Crystal; Space group; System; Method; Remark; Result
magnesium ruthenium cobalt antimonide Mg₂RuCoSb₂; C2/c; Fe substituting for Co, site fraction 1/4; BEEF-vdW; -; "density of states within about 0.4 eV of the Fermi level 0.598 states/eV per atom; spin polarisation near the Fermi level -6.89 %; net spin moment of the cell 3.87 μB; largest spin moment on one atom 2.365 μB"
ErMoO4Cl; C2/m; -; r2SCAN; -; "bulk over shear modulus 3.92; longitudinal sound speed 4.67 km/s; transverse sound speed 2.04 km/s; mean sound speed 2.30 km/s; Debye temperature 267 K; minimum lattice thermal conductivity 0.74 W/(m K)"
LiCaOCl; P63mc; -; r2SCAN; -; distance to the next valence band 0.00 eV
Sr-Ca-Au compound SrCa₅Au₆; Cmmm; -; r2SCAN; -; states at the Fermi level 0.68 per eV per atom
Li-Y-Ga compound LiYGa₄; P6̄m2; (0001) slab, top layer a half-occupied layer of Li, then Ga; r2SCAN; -; outer atoms move out from slab middle (Li) -0.12 Å
lanthanum titanium sulfide LaTi₄S₈; R3̄m; -; r2SCAN; metallic, and in good metals electrons carry most of the heat; "bulk over shear modulus 1.57; longitudinal sound speed 5.63 km/s; transverse sound speed 3.30 km/s; mean sound speed 3.66 km/s; Debye temperature 391 K; minimum lattice thermal conductivity 0.87 W/(m K)"
Sn₂O₃H₂; R3̄; -; DD-RSH-CAM; -; "calculated smallest direct gap 5.271 eV; median energy of the optical transitions 11.83 eV"
glassy tantalum scandium oxide (Ta₀.₆₅Sc₀.₃₅O₂.₁₅); -; -; r2SCAN+rVV10; a learned potential made the glass; "Cahill-Pohl minimum thermal conductivity at 300 K 0.89 W/(m K); Cahill-Pohl minimum thermal conductivity at high temperature 0.98 W/(m K); longitudinal speed of sound 4.68 km/s; transverse speed of sound 2.52 km/s"
Mn3Pt; Pm-3m; -; SevenNet-l3i5 (machine-learned potential); -; highest zone-centre vibration of the computed cell 204.3 cm⁻¹
Ca2Mg5Ag5; Pmmm; -; r2SCAN; -; "plasma frequency 5.83 eV; rms Fermi velocity 7.79 ×10⁵ m/s; resistivity times mean free path 12.3 ×10⁻¹⁶ Ω m²; lowest plasma frequency 5.09 eV; highest plasma frequency 6.96 eV; resistivity times mean free path along best axis 9.13 ×10⁻¹⁶ Ω m²"
CaAu3Al7; R-3c; -; r2SCAN; -; "colour CIELAB (L*) 80; colour CIELAB (a*) 2; colour CIELAB (b*) -2; colour CIELAB (C*) 3"
Sn2SSe3; Cm; sheet, 2 layers; HSE06+D3; -; calculated smallest direct gap 1.689 eV
yttrium scandium oxide YSc₃O₆; P2₁/m; vacancy on the Y sublattice, at the chemical potential limit most favorable to the defect; r2SCAN with HSE06 band edges; further charges may be stable; formation energy with Fermi level in mid gap 1.05 eV
La-Pd compound LaPd; Cmcm; -; r2SCAN; -; "width of hyperbolic range 0.00 eV; mean interband ε2 from 800 to 2500 nm 18"
neodymium mercury oxide Nd₂HgO₄; C2/m; at 600 kelvin; r2SCAN; -; "lattice thermal conductivity within one 100 nm grain (a) 2.4 W/(m K); lattice thermal conductivity within one 100 nm grain (b) 2.1 W/(m K); lattice thermal conductivity within one 100 nm grain (c) 2.2 W/(m K)"
Sn2OF5; C2/m; holes; HSE06 + SOC; -; "Seebeck coefficient at 900 K (doping 1e+18 per cm³) 782 μV/K; Seebeck coefficient at 900 K (doping 1e+19 per cm³) 584 μV/K; Seebeck coefficient at 900 K (doping 1e+20 per cm³) 385 μV/K; Seebeck coefficient at 900 K (doping 1e+21 per cm³) 182 μV/K"
BaGeSb; P6̄m2; -; r2SCAN+rVV10; -; "mean Bader basin volume (Ba) 29.3 Å³; mean Bader basin volume (Ge) 30.8 Å³; mean Bader basin volume (Sb) 37.7 Å³"
AgAlSeS; Cc; (111̄) slab, top layer S, then Al, from the bulk band edges; r2SCAN; -; surface ionization energy 6.23 eV
MgVP₂O₇; P1̄; -; r2SCAN+U; -; "mean Bader charge (Mg) 1.79 e; mean Bader charge (V) 1.59 e; mean Bader charge (P) 3.88 e; mean Bader charge (O) -1.59 e"
AlF3; Cmcm; Ti on Al's site, site 8d at 0.25 0.25 0; HSE06; -; "transition level above valence band (+1/0) 4.69 eV; transition level below conduction band (+1/0) 5.57 eV; transition level above valence band (0/-1) 8.61 eV; transition level below conduction band (0/-1) 1.65 eV"
calcium cobalt palladium silicide CaCoPdSi₂; I4̄m2; -; r2SCAN; -; "quadrupole coupling size (Co) 15.4 MHz; highest NQR line (Co) 3.30 MHz; field gradient Vzz (Pd) 1.69 ×10²¹ V/m²; field gradient's asymmetry (Pd) 0.02; quadrupole coupling size (Pd) 27.0 MHz; highest NQR line (Pd) 8.11 MHz"
Ti-Nb-Ni-Zn compound TiNbNi₂Zn₂; P3̄m1; under 5 GPa pressure; HSE06; -; volume 13.1 Å³ per atom
cesium rubidium zinc fluoride Cs₃Rb₃ZnF₈; R3̄m; -; r2SCAN; -; formation energy -2.80 eV per atom
MoOCl₃; P2₁/c; -; r2SCAN+U+rVV10; -; "mean Bader basin volume (Mo) 11.7 Å³; mean Bader basin volume (O) 17.9 Å³; mean Bader basin volume (Cl) 28.2 Å³"